{"formula": "Sc₃RuPt₂", "sg": "C2/m", "xc": "DFT (r2SCAN)", "remark": "doubtful: the cells may differ in a second way, such as a distortion that only some of them made, so their differences needn't come from the stated change", "D(E) averaged from about 0.4 eV below to about 0.4 eV above EF [states/eV per atom]": 0.484}
{"formula": "Be₂Cd₂SeS₃", "sg": "Pm", "xc": "hybrid DFT (HSE06)", "calculated electronic band gap [eV]": 3.0}
{"formula": "Cs₃TlV₂O₈", "sg": "P3̄m1", "xc": "hybrid DFT (HSE06)", "calculated electronic band gap [eV]": 4.0}
{"formula": "B2 YRh", "sg": "Pm3̄m", "xc": "DFT (r2SCAN)", "N(EF) [per eV per atom]": 0.44}
{"formula": "FrNa₂Bi", "sg": "Pmmn", "xc": "r²SCAN+rVV10 shifted to the HSE06 gap", "calculated onset–gap separation (E_onset − E_gap) [eV]": 0.31, "direct absorption edge (α = 10 μm⁻¹) [eV]": 1.71, "direct absorption coefficient at 589 nm [per μm]": 21, "ideal solar cell efficiency η (thickness L = 0.5 μm, direct absorption) [%]": 1.3}
{"formula": "Na2TmWO4(PO4)", "sg": "Ibca", "xc": "r²SCAN shifted to the HSE06 gap", "remark": "4f levels left out", "direct absorption edge (α = 1 μm⁻¹) [eV]": 6.52, "calculated onset–gap separation (E_onset − E_gap) [eV]": 0.05, "direct absorption edge (α = 10 μm⁻¹) [eV]": 6.79, "direct absorption coefficient at 589 nm [per μm]": 0.00, "ideal solar cell efficiency η (thickness L = 0.5 μm, direct absorption) [%]": 0.0}
{"formula": "FeAl₂Se₃S", "sg": "P1", "xc": "DFT (r2SCAN)", "largest phonon frequency in the Brillouin zone [cm-1]": 446, "highest Γ-point LO phonon wavenumber [cm-1]": 446, "average phonon frequency ⟨ω⟩ [cm-1]": 213, "TD derived from the average phonon frequency [K]": 408, "widest gap in the phonon density of states [cm-1]": 43, "vibrational energy at 0 K [meV/atom]": 39.5}
{"formula": "La2IrPdAu", "sg": "P4/nmm", "xc": "DFT (r2SCAN)", "ε2^inter(0.5 eV)": 23, "ε2^inter(0.75 eV)": 20, "ε2^inter(1 eV)": 16, "ε2^inter(1.25 eV)": 22, "ε2^inter(1.5 eV)": 25, "ε2^inter(2 eV)": 21}